Calculated properties

formula  symmetry  method  result
Co₃GaTb₃  Cmcm  r²SCAN  5d-projected local density of states at the Fermi level per eV per terbium atom 0.46; 3d-projected local density of states at the Fermi level per eV per cobalt atom 0.48; 4s-projected local density of states at the Fermi level per eV per gallium atom 0.021; 4p-projected local density of states at the Fermi level per eV per gallium atom 0.45
Au₂Ti₃V₃  R32  r²SCAN  magnetization M 0.00 μ_B/atom
CuGaRhZn  F4̄3m  r²SCAN  plasma frequency 7.73 eV; square root of the mean-square Fermi velocity 8.81 ×10⁵ m/s; ρ0 × λ 7.55 ×10⁻¹⁶ Ω m²
As₂Mn₂Sr  I4/mmm  r2SCAN and HSE06  ε(0) 21.6